Calculated properties

Crystal	Space group	Theory	Largest longitudinal e [C/m²]	Largest longitudinal d [pC/N]	Largest shear d [pC/N]	Size of hydrostatic d [pC/N]	Largest longitudinal g [mV m/N]	Largest thickness coupling k2 [%]
tetragonal CuIn5Se8	P-42m, tetragonal	r²SCAN+rVV10 and r²SCAN	0.29	5.5	10.8	0.0	50.8	1.1